First-principles data

crystal & space group & case & functional & remark & result \\
\hline
MnAl12 & Im-3 & dilute Cu solute & DFT-r2SCAN & it replaces Al; with a chemical potential of 0.0 eV for the replaced atom & enthalpy of dissolution of the solute from its elemental form 0.17 eV \\
alpha-moly disilicide & - & Zr as a dilute alloying solute & DFT-r2SCAN & it replaces Mo; with a chemical potential of -1.41 eV for the replaced atom & enthalpy of dissolution of the solute from its elemental form 0.02 eV \\
NbVP & Pnma & Al as a dilute alloying solute & DFT-r2SCAN & it replaces P; with a chemical potential of -2.75 eV for the replaced atom & enthalpy of dissolution of the solute from its elemental form -0.71 eV \\
Cr & Im-3m & dilute Al solute & DFT-r2SCAN & it replaces Cr & enthalpy of dissolution of the solute from its elemental form -0.53 eV; ΔH_sol at saturation -0.06 eV; ΔV 2.1 Å³ per solute atom \\
rhodium monotelluride & P63/mmc & Al as a dilute alloying solute & DFT-r2SCAN & it replaces Te; with a chemical potential of -0.73 eV for the replaced atom & enthalpy of dissolution of the solute from its elemental form -1.48 eV \\
B2 ScAl & Pm-3m & dilute Cu solute & DFT-r2SCAN & it replaces Al; with a chemical potential of -0.76 eV for the replaced atom & enthalpy of dissolution of the solute from its elemental form -0.36 eV \\
Ca5Zn3 & I4/mcm & Nb as a dilute alloying solute & DFT-r2SCAN & it replaces Ca; with a chemical potential of -0.02 eV for the replaced atom & enthalpy of dissolution of the solute from its elemental form 1.72 eV \\
molybdenum hemicarbide & P-31m & dilute zirconium replacing molybdenum (Zr_Mo) & DFT-r2SCAN & with a chemical potential of -0.02 eV for the replaced atom & enthalpy of dissolution of the solute from its elemental form -1.06 eV \\
epsilon-Ag3Sn & - & Ba as a dilute alloying solute & DFT-r2SCAN & it replaces Ag; with a chemical potential of 0.0 eV for the replaced atom & enthalpy of dissolution of the solute from its elemental form 0.32 eV \\
Hf5Al3N & P63/mcm & dilute Sn solute & DFT-r2SCAN & it replaces Al; with a chemical potential of -0.67 eV for the replaced atom & enthalpy of dissolution of the solute from its elemental form -0.92 eV \\
fcc metallic silver & - & Sc as a dilute alloying solute & DFT-r2SCAN & it replaces Ag & enthalpy of dissolution of the solute from its elemental form -0.51 eV; ΔH_sol at saturation 0.42 eV; ΔV 3.4 Å³ per solute atom; strongest impurity–vacancy binding energy (vacancy on a neighbouring site) -0.05 eV \\
body-centered cubic molybdenum & - & Ru as a dilute alloying solute & DFT-r2SCAN & it replaces Mo & enthalpy of dissolution of the solute from its elemental form 0.65 eV; ΔH_sol at saturation 0.72 eV; ΔV -1.9 Å³ per solute atom; strongest impurity–vacancy binding energy (vacancy on a neighbouring site) 0.42 eV \\